Cu4Ag4Ge [I4/mmm, tetragonal]; DFT-PBEsol; C33 150.2 GPa; C44 48.34 GPa; highest Gamma-point phonon wavenumber of the calculated cell 198.8 cm-1; energy of mixing ΔE_mix (reference states: Cu8Ge and Ag8Ge, both in space group I4/mmm) 101.7 meV per atom; VRH Poisson's ratio 0.394; polycrystalline longitudinal sound velocity 4.153 km/s